Task: estimate the DFT-HSE06 result for Rb₆AgF₈ in #2.
Answer: highest Ag on-site moment magnitude within atom-centered spheres 0.61 μ_B

Q: What does DFT-HSE06 give for perovskite KCuF₃ in #140?
A: The highest Cu on-site moment magnitude within atom-centered spheres is 0.81 μ_B.
In the lab, it shows an ordered moment of 0.48 μB (polytype a, for Cu).

Q: What does DFT-HSE06 give for MnCl₂·H₂O in #62?
A: The highest Mn on-site moment magnitude within atom-centered spheres is 4.19 μ_B.

Task: estimate the DFT-HSE06 result for RbSn₂MoF₈ in #2.
Answer: highest Mo on-site moment magnitude within atom-centered spheres 1.72 μ_B

Task: estimate the DFT-HSE06 result for Fr₃MnBr₅ in #140.
Answer: highest Mn on-site moment magnitude within atom-centered spheres 4.41 μ_B

Task: estimate the DFT-HSE06 result for C10H12CuN8O in P-1.
Answer: highest Cu on-site moment magnitude within atom-centered spheres 0.69 μ_B

Task: estimate the DFT-HSE06 result for Zr₂(PO₄)₃ in #60.
Answer: highest O on-site moment magnitude within atom-centered spheres 0.11 μ_B

Q: What does DFT-HSE06 give for CuSb2Xe4F20 in I-4?
A: The highest Cu on-site moment magnitude within atom-centered spheres is 0.83 μ_B.

Q: What does DFT-HSE06 give for RbCaCrCl₆ in #163?
A: The highest Cr on-site moment magnitude within atom-centered spheres is 2.78 μ_B.

Task: estimate the DFT-HSE06 result for Ba₃FeSn₂O₉ in #164.
Answer: highest Fe on-site moment magnitude within atom-centered spheres 3.70 μ_B

Task: estimate the DFT-HSE06 result for K₂WCl₄F₂ in #12.
Answer: highest W on-site moment magnitude within atom-centered spheres 0.85 μ_B

Task: estimate the DFT-HSE06 result for Na₂GaMoF₈ in #65.
Answer: highest Mo on-site moment magnitude within atom-centered spheres 1.69 μ_B

Task: estimate the DFT-HSE06 result for CeTiF₇ in #4.
Answer: highest Ce on-site moment magnitude within atom-centered spheres 0.93 μ_B

Task: estimate the DFT-HSE06 result for Ra₂CoMoO₆ in #225.
Answer: highest Co on-site moment magnitude within atom-centered spheres 2.68 μ_B

Task: estimate the DFT-HSE06 result for CsCrSnF₆ in #8.
Answer: highest Cr on-site moment magnitude within atom-centered spheres 2.36 μ_B

Q: What does DFT-HSE06 give for RbFeRuCl₆ in #5?
A: The highest Fe on-site moment magnitude within atom-centered spheres is 4.10 μ_B and the highest Ru on-site moment magnitude within atom-centered spheres is 0.13 μ_B.